PET-OMat-S (machine-learned potential) gives Al2ScTa in Pmn21, #31 a unit cell volume of 150.2 Å³ and a number of atoms in the cell of 8.
r²SCAN gives LaPt2Sn2 in Pmmn, #59 a unit cell volume of 232.6 Å³, a number of formula units Z of 2 and a volume per atom of 23.26 Å³.
EAM (force field) gives Mo2Ta2W in Fmm2, #42 a unit cell volume (20 atoms) of 329.8 Å³.
PBEsol predicts that Be2N3SbSi2 in C2, #5 has a unit cell volume (Z = 2) of 219.3 Å³.
r2SCAN+rVV10 gives CdI4Mg in R-3m, #166 a unit cell volume (hexagonal axes) of 632.2 Å³ and a number of formula units Z of 3.
r2SCAN+rVV10 predicts that AgLiO2 in C2/m, #12 has a unit cell volume (Z = 2) of 84.80 Å³ and a volume per atom of 10.60 Å³.
HSE06+D3 predicts that BeF4O3Te2 in Pmn21, #31 has a unit cell volume of 278.4 Å³ and a number of atoms in the cell of 20.
r²SCAN predicts that CsCl-type LaCd in Pm-3m has a unit cell volume of 60.70 Å³ and a number of formula units Z of 1.
vdW-DF3-opt2 gives ClH4N phase III a unit cell volume (Z = 1) of 54.93 Å³.
r2SCAN+rVV10 gives cubic BZO in Pm-3m, #221 a unit cell volume (5 atoms) of 73.80 Å³.
r²SCAN gives CHfNZr in P4/mmm, #123 a unit cell volume (Z = 1) of 49.13 Å³.
r2SCAN+D3(BJ) predicts that Te2SbAsI2 in Pm has a unit cell volume of 211.0 Å³ and a number of formula units Z of 1.
PBEsol gives Cl2Fe2O4Sr3 in I4/mmm, #139 a unit cell volume (22 atoms) of 341.0 Å³.
r²SCAN predicts that Pd2AuZn4 in I4/mmm has a unit cell volume (14 atoms) of 221.3 Å³.
r2SCAN+rVV10 gives orthorhombic NiGe in Pnma a unit cell volume of 105.2 Å³ and a number of atoms in the cell of 8.
r2SCAN+rVV10 predicts that As5GaSn3 in P3m1, #156 has a unit cell volume (9 atoms) of 234.5 Å³ and a volume per atom of 26.06 Å³.
r²SCAN predicts that Ni2InSb in Pmma has a unit cell volume of 136.5 Å³ and a number of atoms in the cell of 8.
PET-OMat-S (machine-learned potential) predicts that InN2Sc in R3m, #160 has a unit cell volume (hexagonal axes, 24 atoms) of 368.4 Å³.
r²SCAN gives A15 V3Pt in Pm-3n a unit cell volume (8 atoms) of 109.8 Å³.
r²SCAN predicts that As3CoHf3Rh2 in P3m1, #156 has a unit cell volume (9 atoms) of 158.7 Å³.
r²SCAN gives C2La2Zn in I4/mmm, #139 a unit cell volume of 198.3 Å³ and a number of formula units Z of 2.
rVV10 predicts that Br2Cl2In2Pb in C2/m, #12 has a unit cell volume of 468.6 Å³ and a number of atoms in the cell of 14.
r2SCAN+rVV10 gives KTl2AlF6 in Fm-3m a unit cell volume of 634.0 Å³ and a number of formula units Z of 4.
MACE-MPA-0 (machine-learned potential) gives ZrV2N3 in C2/m a unit cell volume of 242.9 Å³ and a number of formula units Z of 4.